DFT results

We ran r²SCAN+rVV10 on a-Ge<sub>0.39</sub>As<sub>0.29</sub>Te<sub>0.32</sub> (remark: a learned potential made the glass) and found that its harmonic heat capacity (500 K) is 0.270 J/(g K) and its harmonic heat capacity (600 K) is 0.271 J/(g K).
We ran r²SCAN on W<sub>0.53</sub>Zr<sub>0.28</sub>Al<sub>0.14</sub>Cu<sub>0.05</sub> metallic glass (remark: a learned potential made the glass) and found that its harmonic heat capacity (500 K) is 0.188 J/(g K) and its harmonic heat capacity (600 K) is 0.189 J/(g K).
When Fe<sub>0.65</sub>Cr<sub>0.09</sub>B<sub>0.26</sub> metallic glass is calculated with r²SCAN (remark: a learned potential made the glass), the harmonic heat capacity (100 K) is 0.232 J/(g K), the harmonic heat capacity (150 K) is 0.338 J/(g K), the harmonic heat capacity (200 K) is 0.405 J/(g K), the harmonic heat capacity (250 K) is 0.449 J/(g K), the harmonic heat capacity (300 K) is 0.478 J/(g K) and the harmonic heat capacity (400 K) is 0.513 J/(g K).